Au2ZnSiSe4 in Pmn21 by DFT-LDA -> calculated bandgap 0.86 eV